HfTi₂O₆ (Pca2₁)
functional: r²SCAN
magnetic moment: 0.00 μB per formula unit

PbYTaO₆ (C2/c)
functional: r²SCAN
magnetic moment: 0.00 μB per formula unit

TiVO₃ (R32)
functional: r2SCAN+U
magnetic moment: 0.00 μB per formula unit

Ra2BaTeO6 (C2/m)
functional: r²SCAN
magnetic moment: 0.00 μB per formula unit